First-principles data

We ran r2SCAN meta-GGA on LaNiP (P63/mmc) and found that its mean atomic volume is 19.1 Å^3/atom. When Ba4SiP4 (P42/nmc) is calculated with r2SCAN+rVV10, the average Bader charge of Ba is 1.34 e, the average Bader charge of Si is 1.60 e and the average Bader charge of P is -1.73 e. We ran r2SCAN+rVV10 on C16H10I2O2 (C2/c) and found that its energy above the ground-state hull is 271 meV atom⁻¹, its E_coh is 5.19 eV atom⁻¹, its calculated density is 2.18 g/cc and its spin-orbit-corrected formation energy per atom is -0.011 eV atom⁻¹. We ran DD-r2SCANH on ErPaO4 (P4/mmm) (remark: 4f levels left out) and found that its E_g^dir − E_g (DD-r2SCANH) is 0.26 eV. We ran HSE06 with spin–orbit coupling on p-type conduction in calcio-olivine (C2S) and found that its 900 K Seebeck coefficient when doped to 1e+18 carriers per cubic centimeter is 816 uV/K, its 900 K Seebeck coefficient when doped to 1e+19 carriers per cubic centimeter is 618 uV/K, its 900 K Seebeck coefficient when doped to 1e+20 carriers per cubic centimeter is 419 uV/K and its 900 K Seebeck coefficient when doped to 1e+21 carriers per cubic centimeter is 222 uV/K. When CaMgCrO4F (C2/c) is calculated with r2SCAN+U, the maximum sphere-projected spin moment is 0.78 Bohr magnetons. When Co2Rh3 (P-3m1) (double counting: fixed, bands: r2scan, kelvin: 300) is calculated with r2SCAN+DMFT at 300 K with a fixed double counting, paramagnetic, the DMFT spectral gap in the paramagnetic state is 0.0 eV, the largest long-lived local moment of the paramagnet along a single axis from dynamical mean-field theory is 0.49 Bohr magnetons and the largest instantaneous local magnetic moment along one axis from DMFT is 1.62 Bohr magnetons. We ran DFT (PBEsol) on WCrNi (Imma) and found that its mean density of states in a window of roughly ±0.2 eV centred on E_F is 1.123 states/eV per atom. We ran r2SCAN meta-GGA on Cu3MnTe2S2 (Cmm2) and found that its Mn local moment is 2.97 Bohr magnetons, its Te local moment is -0.15 Bohr magnetons and its S local moment is -0.09 Bohr magnetons. We ran r2SCAN meta-GGA on TaAg2 (Cmcm) and found that its resistivity ρ at 300 K is 38.1 uOhm cm. We ran r2SCAN+U on La3AgFe4O12 (Pm) and found that its maximum sphere-projected spin moment is 3.70 Bohr magnetons and its energy by which the best altermagnetic configuration is favored over the best non-altermagnetic one is -0.3 meV per magnetic atom. When YSc2Cu2 (Cmcm) is calculated with r2SCAN meta-GGA, the main component V_zz of the EFG tensor at Y is 3.70 ×10²¹ V/m² and the Y quadrupolar asymmetry parameter η_Q is 0.46. We ran r2SCAN meta-GGA on BaCa3Ga2 (Cmmm) and found that its mean atomic volume is 36.5 Å^3/atom. We ran HSE06 with spin–orbit coupling on electron carriers in CdGa4Sb4Se (R3m) and found that its 900 K Seebeck coefficient when doped to 1e+18 carriers per cubic centimeter is -373 uV/K, its 900 K Seebeck coefficient when doped to 1e+19 carriers per cubic centimeter is -248 uV/K and its 900 K Seebeck coefficient when doped to 1e+20 carriers per cubic centimeter is -170 uV/K. We ran r2SCAN meta-GGA on YScAu2Sn2 (Pm) and found that its per-atom electron population of the occupied Y(4d) states is 2.2, its barycentre of the filled part of the Y 4d band referenced to the valence band edge E_v is -2.88 eV, its per-atom electron population of the occupied Sc(3d) states is 1.8, its barycentre of the filled part of the Sc 3d band referenced to the valence band edge E_v is -2.33 eV, its per-atom electron population of the occupied Au(5d) states is 9.5 and its barycentre of the filled part of the Au 5d band referenced to the valence band edge E_v is -5.63 eV. When Ti6Ta2Mo (P-3) is calculated with PET-OMat-S (machine-learned potential), the lowest optical-branch frequency at the BZ center (negative for an imaginary mode) is 40.11 1/cm. We ran r2SCAN meta-GGA on Tb5Ir4Ge10 (P4/mbm) and found that its DOS at E_F with SOC is 0.36 per eV per atom. When YRhP (P-62m) is calculated with DFT (PBEsol), the bulk modulus B_0 is 156 GPa. We ran r2SCAN+rVV10 and r2SCAN on MgZnTe2 (R3m) and found that its maximum longitudinal piezoelectric coefficient e_33* is 0.06 C/m², its maximum longitudinal piezoelectric strain constant is 1.3 pC/N, its largest shear component of the piezoelectric strain tensor is 3.2 pC/N, its hydrostatic piezoelectric strain coefficient (magnitude) is 0.3 pC/N, its maximum g_33 over all directions is 16.8 mV m/N and its highest electromechanical coupling constant K² (thickness mode) is 0.1 %. We ran r2SCAN+rVV10 on PtSn2S3Se3 (P3m1) and found that its lowest optical-branch frequency at the BZ center (negative for an imaginary mode) is 21.84 1/cm. When Sr2SeTe (R-3m) is calculated with r2SCAN meta-GGA, the low-frequency dielectric constant is 10.6. We ran r2SCAN meta-GGA on Ca5Mg2In (Pbam) and found that its absorption cross section per particle volume (C_abs/V) for a small sphere immersed in water, 400 to 700 nm is 47 μm²/μm³ and its absorption cross section per particle volume (C_abs/V) for a small sphere immersed in water, 700 to 1350 nm is 5.1 μm²/μm³. We ran PET-MAD-S 1.6 (machine-learned potential) on NaIrS2 (R3m) and found that its lowest optical-branch frequency at the BZ center (negative for an imaginary mode) is 118.2 1/cm. When LiCuSc2Se4 (I-42m) is calculated with r2SCAN meta-GGA, the calculated band gap is 1.75 eV. When GeSiSe3 (C2/m) is calculated with phonons at Γ and the response to a field (r2SCAN+rVV10), the ε_static as supplied to AMSET is 10.2 and the effective PO phonon energy ħω_PO is 28 meV. When Ru4AlSi3 (I4/mmm) is calculated with r2SCAN meta-GGA, the 4d-projected local density of states at the Fermi level per eV per ruthenium atom is 0.18, the 3p-projected local density of states at the Fermi level per eV per aluminum atom is 0.070 and the 3p-projected local density of states at the Fermi level per eV per silicon atom is 0.075. When Ag4Br3F2 (C2/c) is calculated with r2SCAN meta-GGA, the mean atomic volume is 22.5 Å^3/atom. We ran SevenNet-l3i5 (machine-learned potential) on Ca4SnGeSe6 (C2/m) and found that its formation energy is -1.41 eV atom⁻¹. We ran r2SCAN meta-GGA on the (001) face of Fe3Al4 (I4/mmm) and found that its surface energy σ is 1.28 J/m². When Y3Cu2Au (P-3m1) is calculated with r2SCAN meta-GGA, the reflectivity (450 nm) is 29 %, the reflectivity (550 nm) is 35 %, the reflectivity (633 nm) is 52 % and the reflectivity (650 nm) is 57 %. We ran r2SCAN meta-GGA on LuGa (Cmcm) and found that its density of states at the Fermi energy is 0.54 per eV per atom. When Pb5SnTe6 (C2/m) (+0.75% isotropic strain within the (100) plane) is calculated with GFN1-xTB (tight binding), the mean atomic volume is 29.3 Å^3/atom.